* RuSr₄Si (space group P4/nmm, No. 129): DFT (PBEsol) (remark: the magnetic order is undecided) net magnetic moment 0.34 μB per formula unit
* NbScO₃ (space group Cmc2₁, No. 36): DFT (r2SCAN) net magnetic moment 0.00 μB per formula unit
* PuMgTlBr₆ (space group P3̄1c, No. 163): r2SCAN+rVV10 net magnetic moment 5.00 μB per formula unit
* Ta₃Li₃B₈ (space group R3̄m, No. 166): DFT (r2SCAN) net magnetic moment 0.00 μB per formula unit
* MgLi₅NaTe₄ (space group Cmcm, No. 63): r2SCAN+rVV10 net magnetic moment 0.00 μB per formula unit
* VMoS₂Se₂ (space group P6̄m2, No. 187): SCAN net magnetic moment 0.98 μB per formula unit
* GeTe (space group Pnma, No. 62): r2SCAN+D4 net magnetic moment 0.00 μB per formula unit
* FeBa₃Te₅ (space group P6̄2m, No. 189): r2SCAN+rVV10 net magnetic moment 0.00 μB per formula unit
* FeGeO₃ clinopyroxene (space group C2/c, No. 15): r2SCAN+rVV10 (remark: other calculations of this phase find no net moment) net magnetic moment 4.01 μB per formula unit
* inverse spinel VCo₂O₄ (space group Imma, No. 74): r2SCAN+U (remark: the magnetic order is undecided) net magnetic moment 1.00 μB per formula unit
* Ta2Co2O6F (space group Fd-3m): DFT (r2SCAN) (remark: another spin order may be lower) net magnetic moment 5.3 μB per formula unit
* MgBaF₄ (space group Cmc2₁, No. 36): hybrid DFT (HSE06) net magnetic moment 0.00 μB per formula unit
* FeNa₂IO₆ (space group P2₁/c, No. 14): DFT (r2SCAN) net magnetic moment 0.00 μB per formula unit
* TiIn₂ZnN₄ (space group Pmn2₁, No. 31): hybrid DFT (HSE06) net magnetic moment 0.00 μB per formula unit
* BeSi₆C₆ (space group P3̄m1, No. 164): hybrid DFT (HSE06) net magnetic moment 0.00 μB per formula unit
* Li2Cu4Cd4ZnIn4GeSe16 (space group Pmm2): r2SCAN+rVV10 net magnetic moment 0.00 μB per formula unit
* CsSnPO4 (space group P-3): DFT (r2SCAN) net magnetic moment 0.00 μB per formula unit
* NiBaF₅ (space group Immm, No. 71): r2SCAN+U net magnetic moment 0.00 μB per formula unit
* AgCo₄Nb₂Ti (space group C2/m, No. 12): DFT (LDA) (remark: another spin order may be lower) net magnetic moment 1.24 μB per formula unit
* MnGe₇O₁₆ (space group Cmmm, No. 65): hybrid DFT (HSE06) (remark: the magnetic order is undecided) net magnetic moment 3.00 μB per formula unit
* HfTaV4 (space group F-43m): DFT (r2SCAN) (remark: the magnetic order is undecided) net magnetic moment 1.90 μB per formula unit
* GaLaN₂ (space group P3₁21, No. 152): DFT (r2SCAN) net magnetic moment 0.00 μB per formula unit
* chalcopyrite InLiTe₂: hybrid DFT (HSE06) net magnetic moment 0.00 μB per formula unit
* VMn₃N₄ (space group Pm3̄m, No. 221): DFT (r2SCAN) net magnetic moment 1.91 μB per formula unit